Simulation summary

- MoRh2Co (Amm2): PBEsol (remark: another spin order may be lower) total magnetic moment 0.64 μB per formula unit
- orthorhombic Ti2O3(OH)2·2H2O (#42): r2SCAN+rVV10 total magnetic moment 0.00 μB per formula unit
- cubic BaSrRhNiO6 (#216): PBEsol (remark: doubtful; another spin order may be lower) total magnetic moment 4.26 μB per formula unit
- tetragonal niobium vanadium oxide (Nb2VO6) (#136): r2SCAN+U total magnetic moment 0.00 μB per formula unit